First-principles data

## H-phase Ti2CS
PET-OMat-S (machine-learned potential) results
unit cell volume: 100.0 Å³
number of atoms in the cell: 8

## CoCuK2Cl6 in #2
r2SCAN+U results
unit cell volume: 233.2 Å³
number of atoms in the cell: 10